compound & symmetry & method & calculated onset above band gap [eV] & onset of direct absorption at 10 per μm [eV] & direct absorption at 589 nm [per μm] & efficiency of an ideal solar cell 0.5 μm thick by direct absorption [%] \\
\hline
Mg1 Sn2 Te4 & C2/m & r2SCAN+rVV10 shifted to the HSE06 gap & 0.39 & 0.88 & 39 & 2.7 \\
Bi1 Rb6 Sb1 & P-6m2 & r2SCAN shifted to the HSE06 gap + spin-orbit coupling & 0.19 & 1.48 & 20 & 2.2 \\
Cu1 N4 Re1 Sr2 & P2$_1$/m & r2SCAN shifted to the HSE06 gap & 0.24 & 2.95 & 1.7 & 17.9 \\
In2 Se4 Sr1 & I422 & r2SCAN+rVV10 shifted to the HSE06 gap & 0.08 & 3.20 & 0.00 & 8.3 \\